1. V3Te (vanadium telluride) (Pm-3n), (111) face, Te termination above 3 V: DFT (r2SCAN) work function φ 3.90 eV